Simulation summary

At the AMSET without the carriers' screening of phonons (r2SCAN's bands fitted to HSE06's, with spin-orbit coupling) level, NaInS₂ [No. 166] shows a hole mobility at 600 K (AMSET) of 4 cm2/V·s, a p-type PF_max (AMSET, 600 K) of 12.8 μW/(cm K²), a Seebeck coefficient calculated with AMSET at 600 K and a hole concentration of 10¹⁹ cm⁻³ of 552 μV K⁻¹, a peak p-type ZT at 600 K with an assumed lattice thermal conductivity of 0.57, an AMSET-calculated p-type mobility at 600 K along the axis with the second-highest mobility of 5 cm2/V·s and a Fröhlich scattering rate for holes in the pristine material at 600 K of 418.5 per ps. At the AMSET without the carriers' screening of phonons (r2SCAN's bands fitted to HSE06's, with spin-orbit coupling) level, BaAgP [No. 194] (temperature: 600, bands: hse06, carriers: holes, doping: 19) shows a hole mobility at 600 K (AMSET) of 71 cm2/V·s, an AMSET-calculated p-type mobility at 600 K along the axis with the second-highest mobility of 100 cm2/V·s, a fraction of hole scattering due to polar phonons in the pure crystal at 600 K of 98 %, a Fröhlich scattering rate for holes in the pristine material at 600 K of 99.3 per ps, a hole drift mobility μ computed using AMSET at a carrier density of 10¹⁹ cm⁻³ and 600 K of 64 cm2/V·s and an electrical conductivity σ computed with AMSET for 10¹⁹ cm⁻³ hole doping at 600 K of 103 S/cm.